{"compound": "antiperovskite Ca3SnO", "space_group": "Pm-3m", "method": "DFT-PBEsol", "unit cell volume (5 atoms) [Å³]": 109.4}
{"compound": "LiPdBi2", "space_group": "P-3m1, no. 164", "method": "DFT-r2SCAN", "unit cell volume (4 atoms) [Å³]": 93.40, "volume per atom [Å³]": 23.35}